{"formula": "C2N2Pt", "sg": "Cm", "xc": "DFT (r2SCAN)", "net magnetic moment [μB/formula unit]": 0.00}